Simulation summary

BiAuSeCl2 (space group Cmcm) by r²SCAN+D3 -> net magnetic moment per formula unit 0.00 μB